First-principles data

crystal; space group; functional; average O 1s core-electron binding energy (CEBE) in the core-hole approach [eV]; maximum O 1s BE difference between sites [eV]
AuScO2; R-3m, No. 166; r²SCAN, with a core hole; 529.67; 0.00